DFT results

## tetragonal ScMgHfFe [P4mm]
r²SCAN results
absorptive part of the interband relative permittivity at 0.5 eV: 47
absorptive part of the interband relative permittivity at 0.75 eV: 61
absorptive part of the interband relative permittivity at 1 eV: 28
absorptive part of the interband relative permittivity at 1.25 eV: 20
absorptive part of the interband relative permittivity at 1.5 eV: 23
absorptive part of the interband relative permittivity at 2 eV: 20

## hexagonal SrPd6Ge4 [P-6m2]
r²SCAN results
unscreened Drude plasma energy: 3.63 eV
minimum unscreened plasma energy over polarizations: 3.31 eV
ħω of the lowest plasmon: 14.86 eV
−ε′/ε″ (633 nm): 0.00
solar absorptance α_s (opaque): 41 %
daylight transmittance of a 10 nm film: 28 %

## monoclinic Ta3O6N [Cm]
HSE06 results
calculated energy gap: 3.4 eV

## rhombohedral InGaN2 [R-3m], at the lattice parameters of ScGaN2
PET-OMat-S (machine-learned potential) results
lowest zone-centre optic mode frequency (negative when imaginary): 151.5 cm^-1